monoclinic Sr6RhZn2 in P21/c
functional: r²SCAN
volume per atom: 39.1 Å3/atom